{"compound": "Cs3AsTe3", "space_group": "P2_13", "system": "temperature: 300", "method": "Boltzmann equation in r2SCAN", "r2SCAN average phonon linewidth-to-frequency ratio at 300 K [%]": 13.4}
{"compound": "Sr4InP", "space_group": "C2/c", "method": "r2SCAN", "volume [A^3/atom]": 38}
{"compound": "Ni5Rh2Pd2", "space_group": "P-1", "method": "r2SCAN", "average Bader charge of Ni [e]": 0.18, "average Bader charge of Rh [e]": -0.19, "average Bader charge of Pd [e]": -0.27}
{"compound": "C5H8N2O2", "space_group": "Pnma", "method": "r2SCAN+rVV10", "theoretical electronic band gap [eV]": 2.9}
{"compound": "BaBi2O4", "space_group": "C2/m", "method": "r2SCAN", "G-modulus [GPa]": 12, "modulus of elasticity [GPa]": 30}
{"compound": "La2NbO4", "space_group": "I-4m2", "method": "r2SCAN", "volume [A^3/atom]": 17}
{"compound": "CaRu2Al2B", "space_group": "P4/mmm", "method": "r2SCAN", "remark": "metallic, and in good metals electrons carry most of the heat", "bulk modulus divided by modulus of rigidity": 1.53, "vl [km/s]": 6.79, "transverse wave speed cT [km/s]": 4.01, "average sound velocity [km/s]": 4.44, "Debye temperature θD [K]": 523, "minimum lattice thermal conductivity κ_min [W m-1 K-1]": 1.3}
{"compound": "YRhAgIn", "space_group": "F-43m", "method": "r2SCAN", "Im ε_inter at ħω = 3 eV": 6.8, "Im ε_inter at ħω = 5 eV": 10}
{"compound": "LaBiGa2O6", "space_group": "Imm2", "system": "lattice fixed to that of LaBiAl2O6", "method": "RS-DDH+SOC", "theoretical minimum direct energy gap [eV]": 4.121}
{"compound": "NiPdBi2", "space_group": "P-3m1", "method": "r2SCAN", "Im ε_inter at ħω = 0.5 eV": 61, "Im ε_inter at ħω = 0.75 eV": 63, "Im ε_inter at ħω = 1 eV": 48, "Im ε_inter at ħω = 1.25 eV": 32, "Im ε_inter at ħω = 1.5 eV": 25, "Im ε_inter at ħω = 2 eV": 18}
{"compound": "RbBiZn2Br8", "space_group": "R-3", "method": "r2SCAN+rVV10", "m* of holes parallel to the (001) plane [mₑ]": 3.5}
{"compound": "As2Se3", "space_group": "P-3m1", "system": "freestanding sheet, 1 ML", "method": "PET-MAD-S 1.6+D3(BJ) (machine-learned potential)", "cleavage energy [J/m2]": 0.3}
{"compound": "Gd2Zn6Ge3", "space_group": "P-62m", "method": "r2SCAN", "average volume of gadolinium atoms by Bader partitioning [Å3]": 18.5, "average volume of zinc atoms by Bader partitioning [Å3]": 15.6, "average volume of germanium atoms by Bader partitioning [Å3]": 22.4}
{"compound": "Y3CuZn2", "space_group": "P-3m1", "method": "HSE06", "ΔHf [eV/atom]": -0.3}
{"compound": "Ba2GdPaO6", "space_group": "C2/m", "system": "155Gd Mössbauer spectroscopy", "method": "r2SCAN", "Gd isomer shift relative to the SmPd3 source [mm/s]": 0.46, "nuclear quadrupole coupling constant of gadolinium [mm/s]": -1.98, "principal component of the electric field gradient at the gadolinium site [×10²¹ V/m²]": -4.49, "gadolinium electric field gradient (EFG) asymmetry parameter": 0.35}
{"compound": "IrBiP", "space_group": "P21/c", "system": "electrons", "method": "HSE06 with spin–orbit coupling", "thermopower at 600 K for a doping level of 1e+18 cm⁻³ [μV/K]": -146, "thermopower at 600 K for a doping level of 1e+19 cm⁻³ [μV/K]": -344, "thermopower at 600 K for a doping level of 1e+20 cm⁻³ [μV/K]": -172, "thermopower at 600 K for a doping level of 1e+21 cm⁻³ [μV/K]": -74}
{"compound": "NaNpO4", "space_group": "Cmmm", "method": "HSE06", "theoretical electronic band gap [eV]": 2.8}
{"compound": "LaY3Sb4", "space_group": "Cmmm", "method": "r2SCAN+rVV10", "ε′(633 nm)": 8.9, "imaginary part of the dielectric function at 633 nm": 11}
{"compound": "CdZn4O5", "space_group": "I-4", "method": "r2SCAN", "me* [mₑ]": 0.14}
{"compound": "Mg2Ir5ZnB2", "space_group": "P4/mbm", "method": "r2SCAN", "absolute value of the nuclear quadrupole coupling constant of zinc [MHz]": 3.79, "highest nuclear quadrupole resonance frequency of zinc [MHz]": 1.14, "principal component of the electric field gradient at the boron site [×10²¹ V/m²]": 0.44, "absolute value of the nuclear quadrupole coupling constant of boron [MHz]": 0.435, "highest nuclear quadrupole resonance frequency of boron [MHz]": 0.219}
{"compound": "SrPt3Al2", "space_group": "P6/mmm", "method": "HISS", "lowest zone-center optical phonon frequency (negative if imaginary) [cm-1]": 49.01}
{"compound": "InxGa1−xP (x = 0.8125)–InxAl1−xAs (x = 0.5625) heterointerface, coherently strained to (001)-oriented GaAs0.625Sb0.375", "method": "HSE06 with spin–orbit coupling", "barrier height for electrons going from In0.8125Ga0.1875P to In0.5625Al0.4375As [eV]": 0.088, "barrier height for holes going from In0.8125Ga0.1875P to In0.5625Al0.4375As [eV]": -0.262, "theoretical band gap Eg of In0.8125Ga0.1875P [eV]": 1.490, "theoretical band gap Eg of In0.5625Al0.4375As [eV]": 1.317}
{"compound": "Nb3Co5B2", "space_group": "P4/mbm", "method": "r2SCAN", "Fermi-level DOS projected onto Nb 4d orbitals (per eV per Nb atom)": 0.90, "Fermi-level DOS projected onto Co 3d orbitals (per eV per Co atom)": 0.38, "Fermi-level DOS projected onto B 2p orbitals (per eV per B atom)": 0.24}
{"compound": "ordered Ba0.5Sr0.5Fe2O4", "space_group": "P-31m", "method": "HSE06", "theoretical electronic band gap [eV]": 4.7}
{"compound": "ordered Ba0.5Sr0.5NiRuGe2", "space_group": "C222", "system": "lattice fixed to that of BaCaNi2Ru2Ge4", "method": "r2SCAN", "lowest zone-center optical phonon frequency (negative if imaginary) [cm-1]": 97.81}
{"compound": "ZnTa2O6", "space_group": "Pbcn", "system": "(010) surface, ending in 2 O over Ta, from the bulk band edges", "method": "r2SCAN", "surface electron affinity (EA) [eV]": 4.8}
{"compound": "HfAuAl", "space_group": "F-43m", "method": "r2SCAN", "ΔE(VB1–VB2) [eV]": 0.00}
{"compound": "La3Fe2Ge7", "space_group": "Cmmm", "method": "r2SCAN", "max. atomic-sphere spin moment ms [Bohr magnetons]": 2.19}
{"compound": "MgHf2Ir3", "space_group": "P4/mmm", "method": "r2SCAN", "density of states at the Fermi level with spin-orbit coupling [per eV per atom]": 0.37, "cohesive energy per atom with spin-orbit coupling (SOC) [eV/atom]": 6.37}
{"compound": "VCr2", "space_group": "I4/mmm", "method": "r2SCAN", "reflectivity (450 nm) [%]": 57, "reflectivity (550 nm) [%]": 58, "reflectivity (633 nm) [%]": 54, "reflectivity (650 nm) [%]": 53}
{"compound": "Au(110) on Bi2MgO6(110)", "method": "r2SCAN+rVV10", "remark": "this method failed a lab check: work of separation", "work of separation per unit area [J/m2]": 1.56}
{"compound": "MgMnSnO4", "space_group": "Imma", "system": "T = 300 K", "method": "r2SCAN+U", "median free path of the heat carriers [nm]": 140, "median vg of heat-carrying phonons [km/s]": 3.7, "median lifetime of the phonons responsible for heat conduction [ps]": 37}